Simulation summary

Compound	Space group	System	Method	Maximum PF/τ at 300 K [×10¹⁰ W/(m K² s)]	Maximum PF/τ at 600 K [×10¹⁰ W/(m K² s)]	Maximum PF/τ at 900 K [×10¹⁰ W/(m K² s)]
Zn₂Na₂O₃	P2₁/c	electrons in the conduction band	r2SCAN+SOC	2.1	5.9	11